compound	space group	measured	theory	result
RuSe	P4/nmm, #129	-	r2SCAN+rVV10	energy above hull 177 meV/atom; cohesive energy 4.93 eV/atom; states at Fermi level 0.39 per eV per atom; unenhanced Sommerfeld coefficient 1.82 mJ/(mol K²); density 7.29 g/cm³
Ca6Au5Zn	Immm	-	DFT (r2SCAN)	energy above hull 50 meV/atom; cohesive energy 3.30 eV/atom; states at Fermi level 0.69 per eV per atom; unenhanced Sommerfeld coefficient 19.4 mJ/(mol K²); density 7.59 g/cm³; formation energy with spin-orbit coupling -0.723 eV/atom
rock-salt neodymium phosphide (NdP)	-	density = 5.94 g/cm³ (X-ray)	DFT (r2SCAN)	energy above hull 0.0 meV/atom; states at Fermi level 0.08 per eV per atom; unenhanced Sommerfeld coefficient 0.38 mJ/(mol K²); density 5.65 g/cm³
IrMg3La	P21/m, #11	-	DFT (r2SCAN)	energy above hull 38 meV/atom; cohesive energy 3.61 eV/atom; states at Fermi level 0.50 per eV per atom; unenhanced Sommerfeld coefficient 5.85 mJ/(mol K²); density 5.75 g/cm³; formation energy with spin-orbit coupling -0.360 eV/atom
Pd2Ni3CuTe8	R3m, #160	-	DFT (r2SCAN)	energy above hull 12 meV/atom; cohesive energy 3.40 eV/atom; states at Fermi level 0.56 per eV per atom; unenhanced Sommerfeld coefficient 18.6 mJ/(mol K²); density 7.46 g/cm³; formation energy with spin-orbit coupling -0.237 eV/atom
Ti4SiC2Sb	P-6m2, #187	-	DFT (r2SCAN)	energy above hull 49 meV/atom; cohesive energy 5.94 eV/atom; states at Fermi level 0.47 per eV per atom; unenhanced Sommerfeld coefficient 8.88 mJ/(mol K²); density 5.46 g/cm³; formation energy with spin-orbit coupling -0.790 eV/atom
Ga2Zn4Sc	Cmmm, #65	-	DFT (r2SCAN)	energy above hull 64 meV/atom; cohesive energy 2.46 eV/atom; states at Fermi level 0.29 per eV per atom; unenhanced Sommerfeld coefficient 4.83 mJ/(mol K²); density 6.58 g/cm³
Pd9ZnBi2	P4/mmm	-	DFT (r2SCAN)	energy above hull 1 meV/atom; cohesive energy 3.87 eV/atom; states at Fermi level 0.29 per eV per atom; unenhanced Sommerfeld coefficient 8.2 mJ/(mol K²); density 12.24 g/cm³; formation energy with spin-orbit coupling -0.247 eV/atom
Bi5Rh3Ce2	Cmc21, #36	-	DFT (r2SCAN)	energy above hull 58 meV/atom; cohesive energy 4.12 eV/atom; states at Fermi level 0.45 per eV per atom; unenhanced Sommerfeld coefficient 10.7 mJ/(mol K²); density 11.11 g/cm³
PbPdY	P-62m, #189	-	DFT (r2SCAN)	energy above hull 0.0 meV/atom; cohesive energy 4.49 eV/atom; states at Fermi level 0.31 per eV per atom; unenhanced Sommerfeld coefficient 2.19 mJ/(mol K²); density 9.84 g/cm³; formation energy with spin-orbit coupling -0.816 eV/atom
Ga3CuY	I4mm, #107	-	DFT (r2SCAN)	energy above hull 0.0 meV/atom; cohesive energy 3.85 eV/atom; states at Fermi level 0.24 per eV per atom; unenhanced Sommerfeld coefficient 2.75 mJ/(mol K²); density 6.84 g/cm³
Ga3IrZr2	P63/mmc, #194	-	DFT (r2SCAN)	energy above hull 56 meV/atom; cohesive energy 5.24 eV/atom; states at Fermi level 0.59 per eV per atom; unenhanced Sommerfeld coefficient 8.40 mJ/(mol K²); density 9.67 g/cm³; formation energy with spin-orbit coupling -0.733 eV/atom